Computed values

Tl₃Bi₃NpSe₈ (R3̄m); r²SCAN+rVV10; splitting between the top valence band and the next same-spin band 0.06 eV
BaGeP₂ (C2/c); r²SCAN+rVV10; energy offset between the first and second valence bands 0.00 eV
Gd(SO4)F (Pnma); hybrid DFT (HSE06); ε_inf 2.63; RI 1.62; optical birefringence 0.044; sub-gap reflectivity R 0.056; high-frequency polarizability α∞ 8.04 Å³ per formula unit
Ag₂ICl₄ (C2/m); r²SCAN+rVV10; Ag 4d partial density of states at the Fermi level per eV per Ag atom 0.86; I 5p partial density of states at the Fermi level per eV per I atom 0.74; Cl 3p partial density of states at the Fermi level per eV per Cl atom 0.61
YRu₂Zn₃ (P6/mmm); DFT (LDA); DOS within ~0.2 eV of EF 0.738 states/eV per atom
Cu₂ZnSi₀.₀₈₃Ge₀.₉₁₇Te₄ (I4̄2m), random mixed crystal; hybrid DFT (HSE06); theoretical energy gap including spin-orbit interaction 0.25 eV; theoretical smallest direct band-gap energy Eg,dir 0.57 eV; theoretical bowing constant of the band gap 0.74 eV
Na₂BaSnTe₄ (I4̄2m); r²SCAN+rVV10; energy offset between the first and second valence bands 0.47 eV
TaS2, sheet, -1.2% uniaxial strain in its plane, at right angles to a shortest lattice vector; DFT-PBEsol; work function Φ 5.94 eV
BaMnCoAs₂ (I4̄m2); DFT (r2SCAN); net magnetic moment μ 0.00 Bohr magnetons per atom
BaHf₄Se₈ (R3̄m); hybrid DFT (HSE06); theoretical VBM–CBM gap 0.00 eV
Sc₄Ni₂In₃Si (Pmm2); DFT (r2SCAN); mass per unit volume 5.88 g/cc; signed distance to the hull of all other phases (positive above) 93 meV per atom; cohesive energy per atom 4.30 eV atom⁻¹; DOS at the Fermi level 0.47 per eV per atom
BiInNbO₆ (P4₂nm); DFT (r2SCAN); lightness in the CIE L*a*b* color space 53; redness (a*) -4; yellowness (b*) 11; C* 11
Rb₂NiSb₂ (Cmcm); r²SCAN+rVV10; distance between the nearest nickel and antimony atoms 2.52 Å; distance between the nearest rubidium and nickel atoms 3.25 Å; distance between the nearest rubidium and antimony atoms 3.69 Å
Y2Rh3Sn5 (P21), Al substituting for Sn (site 5 of 5), 1 in 20; DFT (LDA); DOS within ~0.4 eV of EF 0.457 states/eV per atom
strontium metavanadate (SrV₂O₆) (Pnma), p-type conduction; r²SCAN with spin–orbit coupling (remark: The holes are so heavy that they may hop rather than move in bands, which the calculation assumes); thermopower S with 1e+18 carriers/cm³ at 300 K 771 μV/K; thermopower S with 1e+19 carriers/cm³ at 300 K 572 μV/K; thermopower S with 1e+20 carriers/cm³ at 300 K 375 μV/K; thermopower S with 1e+21 carriers/cm³ at 300 K 188 μV/K
Ba₂SrZr₂O₇ (I4/mmm); hybrid DFT (HSE06); theoretical VBM–CBM gap 4.77 eV
Cu3VTe3S (R3m), V on Cu's site; r²SCAN with HSE06 band edges; E(+1/0) - E_VBM 0.26 eV; E_CBM - E(+1/0) 0.79 eV; E(0/-1) - E_VBM 0.79 eV; E_CBM - E(0/-1) 0.26 eV
CsTl₂NbS₄ (I4̄2m); r²SCAN+rVV10; theoretical Eg^dir (with SOC) 2.54 eV
MnFeGe₂ (P2₁), (101̄) facet; DFT (r2SCAN); surface energy γ 0.83 J/m²
La₂FeO₄ (I4/mmm); DFT-PBEsol; heat of formation -2.78 eV atom⁻¹
MnC10O2N8H8 (P-1); r²SCAN+rVV10; energy above the hull (EAH) 371 meV per atom; cohesive energy per atom 4.96 eV atom⁻¹; mass per unit volume 1.76 g/cc
LaCo₄B₄ (P4₂/n); DFT (r2SCAN); La 5d electron count per atom (filled states) 2.2; mean energy of the filled lanthanum 5d states measured from the Fermi level -3.91 eV; La 4f electron count per atom (filled states) 0.2; mean energy of the filled lanthanum 4f states measured from the Fermi level -2.58 eV; Co 3d electron count per atom (filled states) 7.8; mean energy of the filled cobalt 3d states measured from the Fermi level -2.36 eV
Ba₂MgPd₄Ga₃ (P4̄m2); DFT (r2SCAN) (remark: metallic, and in good metals electrons carry most of the heat); Pugh ratio (K/G) 3.54; speed of longitudinal sound waves 3.67 km s⁻¹; transverse sound velocity 1.66 km s⁻¹; Debye-averaged speed of sound 1.87 km s⁻¹; Debye temperature (ΘD) 200 K; κL,min 0.50 W m-1 K-1
I4/mcm CoSn2(101) on Fm-3m BaTe(100); r²SCAN+rVV10; shortest nearest-neighbor distance across the interface 3.34 Å; dipole-induced potential shift at the interface 0.76 eV